Calculated properties

r²SCAN+rVV10 predicts that C16H18 (P2_1/c, #14) has a ΔHf of -0.06 eV per atom.
r²SCAN gives a randomly substituted solid solution of Y0.967Ru0.033N (Fm-3m, #225) a ΔHf of -1.87 eV per atom.
r²SCAN predicts that HgHfN2 (R-3m, #166) has a ΔHf of -0.86 eV per atom.
GGA-PBEsol gives MgNb6O16 (P-1, #2) a ΔHf of -2.69 eV per atom.
r²SCAN gives TiPt4Al3 (I4/mmm, #139) a ΔHf of -1.00 eV per atom.
r²SCAN gives Na3Bi2InS6 (C2/m, #12) a ΔHf of -0.94 eV per atom.
GGA-PBEsol gives ZnSc8Hf6N15 (C2/m, #12) a ΔHf of -1.93 eV per atom.
RPA@r²SCAN gives NiLiAs (F-43m, #216) (remark: doubtful: it includes the strain energy of another functional's geometry) a ΔHf of -0.37 eV per atom.
r²SCAN+U predicts that Mn2GaTaO6 (R3) has a ΔHf of -2.48 eV per atom.
r²SCAN+rVV10 predicts that ScInSe2 (R-3m, #166) has a ΔHf of -1.36 eV per atom.
r²SCAN+rVV10 gives Ag2HgICl3 (Cm, #8) a ΔHf of -0.61 eV per atom.
r²SCAN predicts that LiCuPuS3 (P2_1/m, #11) has a ΔHf of -1.35 eV per atom.
r²SCAN gives Gd2Zn2O5 (P2/m) a ΔHf of -2.69 eV per atom.
GGA-PBEsol gives Li3MgMo2Pd18 (I4mm) a ΔHf of -0.23 eV per atom.
r²SCAN+U gives CuScF5 (C2/c) a ΔHf of -3.21 eV per atom.
GGA-PBEsol predicts that Ni3Pt4 (R3, #146) has a ΔHf of -0.05 eV per atom.